{"formula": "Zr2CoNiSb2", "sg": "I-42d", "case": "(110) surface, 6.4 Å film", "xc": "BEEF-vdW", "density of states within about 0.2 eV of the Fermi level [states/eV per atom]": 0.526}